DFT results

1. Ga1 Ir6 Mo1 (P4/mmm, #123): DFT-r2SCAN volume of the conventional unit cell (Z = 1) 114.4 Å³
2. S15 Sc14 Se6 (P2_1/m, #11): r2SCAN+rVV10 volume of the conventional unit cell 1525 Å³, number of atoms in the cell 70
3. Cs1 F6 K1 Pd1 (F-43m, #216): PET-MAD-S 1.6 (machine-learned potential) volume of the conventional unit cell 651.6 Å³, number of formula units Z 4, volume per atom 18.10 Å³
4. Sr2HfRuO6 (P4/mmm): r2SCAN+rVV10 volume of the conventional unit cell 129.1 Å³, number of formula units Z 1
5. Co1 Cu1 Sn4 (R-3m, #166): SevenNet-l3i5 (machine-learned potential) volume of the conventional unit cell (hexagonal axes, 18 atoms) 386.5 Å³
6. N2 Ta1 Ti2 W1 (P4mm, #99): revPBE volume of the conventional unit cell 75.48 Å³, number of formula units Z 1
7. SrAu3Sn3 (Pmmn): DFT-PBEsol volume of the conventional unit cell (14 atoms) 329.1 Å³
8. AuCu3-type YPt3: SCAN volume of the conventional unit cell (4 atoms) 67.12 Å³